Calculated properties

M08-SO gives SrCdBiH (P4/nmm) (remark: doubtful) a n(589 nm) of 2.987. r2SCAN shifted to the HSE06 gap with spin–orbit coupling gives At2Cl (C2) a principal refractive index at 589 nm (5° from a) of 2.34, a refractive index along the b axis at 589 nm of 3.68 and a refractive index at 589 nm for light polarized nearly perpendicular to the ab plane of 4.12. r2SCAN+rVV10 shifted to the HSE06 gap predicts that C9H10Br2N2O3 (P-1) has a principal refractive index at 589 nm (33° from a) of 1.57, a principal refractive index at 589 nm (60° from b) of 1.82 and a principal refractive index at 589 nm (30° from b) of 1.92. r2SCAN+U+rVV10 shifted to the HSE06 gap predicts that K3VCl7 (Cm) has a refractive index n for 589 nm light polarised at 20° to the c axis of 1.99, a refractive index along the b axis at 589 nm of 2.09 and a principal refractive index at 589 nm (37° from a) of 2.30.